{"formula": "Rb2CuZnF6", "sg": "I4/mmm", "xc": "HSE", "sizes of the largest moments within atomic spheres (Cu) [μB]": 0.82}
{"formula": "AgSb2Se4", "sg": "C2/m, #12", "xc": "r2SCAN+rVV10", "states at the Fermi level per eV per atom of its element (Ag 4d)": 0.15, "states at the Fermi level per eV per atom of its element (Sb 5s)": 0.19, "states at the Fermi level per eV per atom of its element (Sb 5p)": 0.054, "states at the Fermi level per eV per atom of its element (Se 4p)": 0.43}
{"formula": "Ba2Gd2Co4O11", "sg": "P2/m, #10", "xc": "r2SCAN+U", "electrons per atom (filled shells, Co 3d)": 7.0, "band centre from the Fermi level (filled shells, Co 3d) [eV]": -4.47, "electrons per atom (filled shells, O 2p)": 5.1, "band centre from the Fermi level (filled shells, O 2p) [eV]": -3.29}
{"formula": "L12 MnZn3", "xc": "the RPA on formation and cohesion (on r2SCAN's orbitals)", "remark": "from α-Mn", "formation energy by the RPA [eV per atom]": -0.06}
{"formula": "Mn4(PO4)3", "sg": "Cc", "xc": "r2SCAN+U", "energy above hull [meV/atom]": 12, "density [g/cm³]": 3.72}
{"formula": "Ti5Re2Mo", "sg": "Pmm2, #25", "xc": "HSE", "volume [Å³ per atom]": 15.9}
{"formula": "ZrIr2Zn", "sg": "P4/mmm, #123", "xc": "r²SCAN", "field gradient Vzz (Zr) [×10²¹ V/m²]": 2.98, "field gradient's asymmetry (Zr)": 0.00, "quadrupole coupling size (Zr) [MHz]": 12.7, "highest NQR line (Zr) [MHz]": 3.80, "field gradient Vzz (Zn) [×10²¹ V/m²]": -0.94, "field gradient's asymmetry (Zn)": 0.00}
{"formula": "MnRuSb6", "sg": "C2/m", "xc": "r2SCAN+rVV10", "resistivity times mean free path along worst axis [×10⁻¹⁶ Ω m²]": 396, "spin polarisation of current [%]": -8}
{"formula": "stannite Cu2CdSnSe4", "sg": "I-42m", "case": "Pd substituting for Cu, 1 in 8", "xc": "r²SCAN", "remark": "doubtful", "net spin moment of the cell [μB]": 0.333, "largest spin moment on one atom [μB]": 0.141}
{"formula": "SrPdAuSiGe", "sg": "C2, #5", "xc": "PBEsol+DMFT", "largest lasting moment of a d shell in the paramagnet [μB]": 0.013, "largest instantaneous moment of a d shell [μB]": 0.674, "mass enhancement of the quasiparticles": 1.006}
{"formula": "Ti4Fe", "sg": "I4/m, #87", "case": "at 6 GPa", "xc": "HSE", "lowest optical phonon at the zone centre (negative if imaginary) [cm⁻¹]": 48.86}
{"formula": "MgFe2Mo2O8Cl2", "sg": "C2/m", "xc": "r2SCAN+U", "distance to the next valence band of its spin [eV]": 0.02}
{"formula": "La8MgHf4O20", "sg": "Pm", "xc": "r²SCAN", "electron mass (along b) [m_e]": 1.4}
{"formula": "Pu2VCl8", "sg": "C2/m, #12", "xc": "HSE", "calculated least direct gap [eV]": 2.16}
{"formula": "La3Ga3Al2SnO14", "sg": "P321, #150", "xc": "r²SCAN", "elastic constant (C11) [GPa]": 189, "elastic constant (C12) [GPa]": 104, "elastic constant (C13) [GPa]": 104, "elastic constant (C33) [GPa]": 262, "elastic constant (C44) [GPa]": 53.0, "elastic constant (C14) [GPa]": -6.6}
{"formula": "Ti3Se4(10-10)/AlN(11-20) interface", "xc": "r2SCAN+rVV10", "remark": "this method failed a lab check: work of separation", "work of separation [J/m²]": 1.22}
{"formula": "Zn2SSe", "sg": "P3m1", "xc": "MACE-MPA-0+D3(BJ) (machine-learned potential)", "volume [Å³ per atom]": 21.2}
{"formula": "PbSi3", "sg": "Fmm2, #42", "xc": "GGA-PBEsol", "bulk modulus [GPa]": 61}
{"formula": "MnFeCo2Si2", "sg": "Pmc21, #26", "case": "1 + 1 superlattice", "xc": "LDA", "net magnetic moment [μB per atom]": 0.87}
{"formula": "Nb2SeSBr2", "sg": "Imm2, #44", "xc": "r²SCAN", "electrons per atom (filled shells, Nb 4d)": 4.0, "band centre from the valence band top (filled shells, Nb 4d) [eV]": -2.81, "electrons per atom (filled shells, Se 4p)": 4.2, "band centre from the valence band top (filled shells, Se 4p) [eV]": -3.46, "electrons per atom (filled shells, S 3p)": 4.4, "band centre from the valence band top (filled shells, S 3p) [eV]": -3.60}
{"formula": "C14H10N2O9Zn", "sg": "C2/c", "xc": "r2SCAN+rVV10", "volume [Å³ per atom]": 9.8}
{"formula": "AmZrO3", "sg": "Pnma, #62", "xc": "r²SCAN", "energy above hull [meV/atom]": 0.0, "cohesive energy [eV/atom]": 6.74, "density [g/cm³]": 9.20, "formation energy with spin-orbit coupling [eV/atom]": -3.416}
{"formula": "InP", "case": "migration of the Sn_In–Vac_In pair, q=-2", "xc": "HSE", "remark": "this method missed its lab check", "migration barrier (in all three dimensions) [eV]": 2.09}
{"formula": "Zr6MnSn2", "sg": "P-62m", "case": "at 2 GPa", "xc": "r²SCAN", "change in volume [%]": -1.721}
{"formula": "ErMo(CN)8·4H2O", "sg": "P4/nmm, #129", "xc": "r2SCAN+rVV10", "electron mass (along c) [m_e]": 9.9}
{"formula": "WNi5Rh6", "sg": "C2/m", "xc": "r²SCAN", "volume [Å³ per atom]": 12.8}
{"formula": "Ba3TeO6", "sg": "R-3", "xc": "r²SCAN", "electron mass (in the ab plane) [m_e]": 0.54, "electron mass (along c) [m_e]": 1.0}
{"formula": "VO2F", "sg": "Pmma, #51", "xc": "a learned potential, harmonic, on a structure that the potential relaxed and DFT didn't", "lowest optical phonon at Γ (negative if imaginary) by a learned potential [cm⁻¹]": -453, "highest phonon at Γ without the LO shift by a learned potential [cm⁻¹]": 1027, "lowest phonon among the waves that double the cell (negative if imaginary) by a learned potential [cm⁻¹]": -457, "most imaginary phonon (negative, or 0 if there is none) by a learned potential [cm⁻¹]": -457, "top of the phonon spectrum by a learned potential [cm⁻¹]": 1130}
{"formula": "CuGaW2O6", "sg": "R3, #146", "case": "+1.6% biaxial strain in the (0001) plane", "xc": "r²SCAN", "lattice constant a [Å]": 4.926, "lattice constant c [Å]": 15.15, "density [g/cm³]": 9.339, "mean distance to the nearest neighbour [Å]": 1.967, "shortest distance from W to its first shell of neighbours [Å]": 2.040, "longest distance from W to its first shell of neighbours [Å]": 2.093}
{"formula": "ordered Mo0.25W0.75", "sg": "Immm, #71", "xc": "r²SCAN", "density [g/cm³]": 16.97, "mean distance to the nearest neighbour [Å]": 2.740, "lattice constant a [Å]": 3.165, "lattice constant b [Å]": 4.474, "lattice constant c [Å]": 8.949, "mean distance from Mo to its 8 nearest neighbours [Å]": 2.740}
{"formula": "W(110)–1L PdSe2 interface", "xc": "r2SCAN+rVV10", "remark": "the sheet didn't stay whole", "unrelaxed work of separation [J/m²]": 4.956, "spacing [Å]": 2.04, "work function of the contact [eV]": 5.034, "change of vacuum level on adding the sheet [eV]": 0.302}
{"formula": "glassy arsenic-tellurium-selenium (7 at.% As, 28 at.% Te and 65 at.% Se)", "xc": "r2SCAN+rVV10", "remark": "a learned potential made the glass", "density [g/cm³]": 4.83}